Simulation summary

| Formula | Symmetry | Method | Result |
|---|---|---|---|
| Sb16Se21S3 | P-1 | r²SCAN+rVV10 | 11 component of the elastic stiffness tensor in Voigt notation 58.3 GPa; 12 component of the elastic stiffness tensor in Voigt notation 18.1 GPa; 13 component of the elastic stiffness tensor in Voigt notation 14.2 GPa; 22 component of the elastic stiffness tensor in Voigt notation 73.7 GPa; 23 component of the elastic stiffness tensor in Voigt notation 14.7 GPa; 33 component of the elastic stiffness tensor in Voigt notation 29.1 GPa |
| HgZnTe$_2$ | Cm, #8 | r²SCAN+rVV10 | 44 component of the elastic stiffness tensor in Voigt notation 23.1 GPa; 55 component of the elastic stiffness tensor in Voigt notation 19.2 GPa; 66 component of the elastic stiffness tensor in Voigt notation 13.7 GPa; 15 component of the elastic stiffness tensor in Voigt notation 2.2 GPa; 25 component of the elastic stiffness tensor in Voigt notation 5.4 GPa; 35 component of the elastic stiffness tensor in Voigt notation -8.0 GPa |
| Ti6O2N | Pnnm | r²SCAN | 11 component of the elastic stiffness tensor in Voigt notation 390 GPa; 12 component of the elastic stiffness tensor in Voigt notation 105 GPa; 13 component of the elastic stiffness tensor in Voigt notation 106 GPa; 22 component of the elastic stiffness tensor in Voigt notation 388 GPa; 23 component of the elastic stiffness tensor in Voigt notation 99.2 GPa; 33 component of the elastic stiffness tensor in Voigt notation 391 GPa |
| SrCo$_3$(PO$_4$)$_3$ | Imma, #74 | r²SCAN+U | 44 component of the elastic stiffness tensor in Voigt notation 47.9 GPa; 55 component of the elastic stiffness tensor in Voigt notation 51.2 GPa; 66 component of the elastic stiffness tensor in Voigt notation 54.8 GPa |
| RbCdCl$_3$ (rubidium cadmium trichloride) | Pnma, #62 | r²SCAN+rVV10 | 44 component of the elastic stiffness tensor in Voigt notation 14.1 GPa; 55 component of the elastic stiffness tensor in Voigt notation 11.3 GPa; 66 component of the elastic stiffness tensor in Voigt notation 18.8 GPa |
| β-osmium tetraphosphide | P-1, #2 | r²SCAN | 11 component of the elastic stiffness tensor in Voigt notation 296 GPa; 12 component of the elastic stiffness tensor in Voigt notation 114 GPa; 13 component of the elastic stiffness tensor in Voigt notation 108 GPa; 22 component of the elastic stiffness tensor in Voigt notation 303 GPa; 23 component of the elastic stiffness tensor in Voigt notation 108 GPa; 33 component of the elastic stiffness tensor in Voigt notation 302 GPa |
| ZrPdSb$_2$ | P4/nmm, #129 | r²SCAN | 11 component of the elastic stiffness tensor in Voigt notation 151 GPa; 12 component of the elastic stiffness tensor in Voigt notation 85.7 GPa; 13 component of the elastic stiffness tensor in Voigt notation 86.4 GPa; 33 component of the elastic stiffness tensor in Voigt notation 137 GPa; 44 component of the elastic stiffness tensor in Voigt notation 46.3 GPa; 66 component of the elastic stiffness tensor in Voigt notation 50.4 GPa |
| MgCrB4 | I-4m2 | r²SCAN | 11 component of the elastic stiffness tensor in Voigt notation 435 GPa; 12 component of the elastic stiffness tensor in Voigt notation 66.3 GPa; 13 component of the elastic stiffness tensor in Voigt notation 60.2 GPa; 33 component of the elastic stiffness tensor in Voigt notation 549 GPa; 44 component of the elastic stiffness tensor in Voigt notation 206 GPa; 66 component of the elastic stiffness tensor in Voigt notation 168 GPa |